DFT results

OFR2 gives PdK₂F₃Br (space group Amm2, orthorhombic) a volume of the unit cell of 272.8 Å³ and a number of atoms in the cell of 14.
r2SCAN predicts that Pt₃Bi₃O₁₁ (space group Pn3̄, cubic) has a volume of the unit cell of 833.0 Å³ and a number of atoms in the cell of 68.
rSCAN predicts that Ta3SbN4O4 (space group Cm) has a cell volume V (24 atoms) of 324.7 Å³ and a volume per atom of 13.53 Å³.
r2SCAN gives hcp Sc (space group P63/mmc) a cell volume V of 49.96 Å³ and a number of atoms in the cell of 2.